Simulation summary

| Formula | Symmetry | Functional | Result |
|---|---|---|---|
| rhombohedral Sc$_2$Mn$_2$Zn$_6$Cd$_4$LuTl$_3$S$_{18}$ | R$\bar{3}$m, rhombohedral | r²SCAN | unit cell volume (hexagonal axes) 4856 Å³; number of atoms in the cell 216 |
| L12 AuCu$_3$ | - | PBE+D3 | unit cell volume 51.44 Å³; number of formula units Z 1 |
| orthorhombic Mg$_2$CaSe$_3$ | Immm, orthorhombic | SCAN+rVV10 | unit cell volume 266.2 Å³; number of atoms in the cell 12 |
| tetragonal NiBF$_5$ | P4/n, tetragonal | r²SCAN+U | unit-cell volume (Z = 2) 151.8 Å³ |
| Nb2O5 | Pmm2 | MACE-MPA-0 (machine-learned potential) | cell volume V (Z = 2) 183.9 Å³; volume per atom 13.13 Å³ |
| Ca2SnP2 | Cmc21 | PBEsol | unit-cell volume 472.8 Å³; number of atoms in the cell 20; volume per atom 23.64 Å³ |
| LiAg2SbSe4 | I-4 | PBEsol | unit cell volume (16 atoms) 414.2 Å³; volume per atom 25.89 Å³ |
| monoclinic AlZnNi$_3$Ca | P2/m, monoclinic | r²SCAN | volume of the unit cell (Z = 1) 88.44 Å³ |
| tetragonal SnZrS$_4$ | P$\bar{4}$m2, tetragonal | PET-OMat-S (machine-learned potential) | conventional cell volume (24 atoms) 581.6 Å³; volume per atom 24.23 Å³ |
| rhombohedral Ga$_4$PtRhLi$_2$ | R$\bar{3}$m, rhombohedral | PBE | volume of the conventional unit cell (hexagonal axes, 24 atoms) 346.6 Å³ |
| tetragonal BiAlCa$_4$ | P4mm, tetragonal | r²SCAN | unit-cell volume 199.0 Å³; number of formula units Z 1 |
| monoclinic Sn$_2$GeSi$_5$ | Cm, monoclinic | r²SCAN | volume of the conventional unit cell 379.9 Å³; number of formula units Z 2 |